First-principles data

compound, symmetry, functional, largest on-site spin moment (sphere-integrated) [μ_B]
RbLiTcBr6, P-31c, r2SCAN+rVV10, 2.19
EuTiO3 (europium(II) titanate), I4/mcm, r2SCAN, 6.59
CrFe6Al3, P21/m, r2SCAN, 2.87
Hf2TiPd2Cu2As4, Pm, r2SCAN, 0.41